wurtzite InP (P63mc) was studied in r²SCAN+rVV10, where its single-axis rms displacement u_rms (In, 298 K) equals 0.101 Å and its single-axis rms displacement u_rms (P, 298 K) equals 0.095 Å.